Q: What does HSE give for a defect pair of B at the C position and a Si vacancy in 4H-SiC (remark: B_C–v_Si can rearrange into a lower defect; another spin is within 0.1 eV)?
A: The net spin moment (charge +3) is 0 μB.

Task: estimate the HSE result for a defect pair of C at the Al position and Cl at the O position in alpha-Al$_2$O$_3$ in R$\bar{3}$c (remark: C_Al–Cl_O can rearrange into a lower defect).
Answer: net spin moment (charge +2) 0 μB, net spin moment (charge +1) 1 μB and net spin moment (charge 0) 0 μB

Q: What does HSE give for a defect pair of a Ga-on-As antisite and an As vacancy in cubic GaAs (remark: Ga_As–v_As can rearrange into a lower defect)?
A: The net spin moment (charge +2) is 1 μB, the net spin moment (charge +1) is 0 μB, the net spin moment (charge 0) is 1 μB and the net spin moment (charge -1) is 0 μB.

Q: What does HSE give for a defect pair of Al at the Sn position and N at the O position in rutile SnO$_2$ in P4$_2$/mnm?
A: The net spin moment (charge +4) is 0 μB and the net spin moment (charge -1) is 1 μB.

Q: What does HSE give for a defect pair of Hf at the Si position and a Si vacancy in α-quartz SiO$_2$ in P3$_2$21 (remark: Hf_Si–v_Si(-4) can rearrange into a lower defect; Hf_Si–v_Si(-4) has rearranged away from the named sites; Hf_Si–v_Si(-4) may not be converged; Hf_Si–v_Si can rearrange into a lower defect)?
A: The net spin moment (charge -4) is 0 μB.

Q: What does HSE give for a defect pair of Si at the Hf position and Y at the Hf position in m-HfO$_2$ (remark: the host may rearrange around Si_Hf–Y_Hf(+1))?
A: The net spin moment (charge +1) is 2 μB.

Task: estimate the HSE result for a Ti vacancy in tetragonal SrTiO$_3$ (remark: sensitive to the host's soft mode; the perfect host can distort, which the reference lacks; v_Ti can rearrange into a lower defect).
Answer: net spin moment (charge -4) 0 μB

Task: estimate the HSE result for a defect pair of Mg at the Ga position and O at the N position in hexagonal GaN.
Answer: net spin moment (charge 0) 0 μB

Q: What does HSE give for a defect pair of Mg at the Si position and Ti at the Si position in β-Si$_3$N$_4$ in P6$_3$/m (remark: the host may rearrange around Mg_Si–Ti_Si(+1))?
A: The net spin moment (charge +1) is 1 μB.

Q: What does HSE give for a defect pair of Zn at a substitutional site and a Cu interstitial defect in diamond cubic Si in Fd$\bar{3}$m?
A: The net spin moment (charge 0) is 1 μB and the net spin moment (charge -1) is 0 μB.

Task: estimate the HSE result for Al on Hf's site next to Si on Hf's site in HfZrO4 in Pc (an ordered alloy) (remark: the host may rearrange around Al_Hf–Si_Hf(+2); another spin is within 0.1 eV).
Answer: net spin moment (charge +2) 3 μB

Q: What does HSE give for a defect pair of Mg at the Zn position and a F interstitial defect in monoclinic InGaZnO$_4$ in P2/m (ordered alloy) (remark: Mg_Zn–F_i can rearrange into a lower defect; another spin is within 0.1 eV)?
A: The net spin moment (charge +2) is 3 μB.

Task: estimate the HSE result for a defect pair of Si at a substitutional site and a monovacancy in cubic diamond (C).
Answer: net spin moment (charge +1) 1 μB, net spin moment (charge 0) 2 μB, net spin moment (charge -1) 1 μB and net spin moment (charge -2) 0 μB

Task: estimate the HSE result for a defect pair of Li at the Ga position and Li at the Ga position in β-Ga$_2$O$_3$ in C2/m (remark: the host may rearrange around Li_Ga–Li_Ga(+2)).
Answer: net spin moment (charge +2) 2 μB

Task: estimate the HSE result for a defect pair of P at the S position and a Mo vacancy in 2H-MoS$_2$ (remark: P_S–v_Mo(-1) can rearrange into a lower defect; P_S–v_Mo can rearrange into a lower defect; another spin is within 0.1 eV).
Answer: net spin moment (charge -1) 0 μB

Task: estimate the HSE result for Hf on Al's site next to Mg on Al's site in wurtzite AlN in P63mc.
Answer: net spin moment (charge +1) 1 μB, net spin moment (charge 0) 0 μB and net spin moment (charge -1) 1 μB